Simulation summary

a-Ge–Si–Te–Se (42 at.% Ge, 14 at.% Si, 27 at.% Te and 17 at.% Se)
functional: r²SCAN+rVV10
remark: a learned potential made the glass
constant-volume specific heat (harmonic approximation, 500 K): 0.295 J g⁻¹ K⁻¹
constant-volume specific heat (harmonic approximation, 600 K): 0.298 J g⁻¹ K⁻¹

a-In-Ga-Sn-O (cation ratio In:Ga:Sn = 71:23:6)
functional: r²SCAN+rVV10
remark: a learned potential made the glass
constant-volume specific heat (harmonic approximation, 100 K): 0.171 J g⁻¹ K⁻¹
constant-volume specific heat (harmonic approximation, 150 K): 0.248 J g⁻¹ K⁻¹
constant-volume specific heat (harmonic approximation, 200 K): 0.307 J g⁻¹ K⁻¹
constant-volume specific heat (harmonic approximation, 250 K): 0.351 J g⁻¹ K⁻¹
constant-volume specific heat (harmonic approximation, 300 K): 0.382 J g⁻¹ K⁻¹
constant-volume specific heat (harmonic approximation, 400 K): 0.421 J g⁻¹ K⁻¹

a-Ga–Sb–Te–Se (24 at.% Ga, 18 at.% Sb, 25 at.% Te and 33 at.% Se)
functional: r²SCAN+rVV10
remark: a learned potential made the glass
constant-volume specific heat (harmonic approximation, 500 K): 0.254 J g⁻¹ K⁻¹
constant-volume specific heat (harmonic approximation, 600 K): 0.256 J g⁻¹ K⁻¹

a-AlSiOx (Al:Si = 55:45)
functional: r²SCAN+rVV10
remark: a learned potential made the glass
constant-volume specific heat (harmonic approximation, 500 K): 0.993 J g⁻¹ K⁻¹
constant-volume specific heat (harmonic approximation, 600 K): 1.05 J g⁻¹ K⁻¹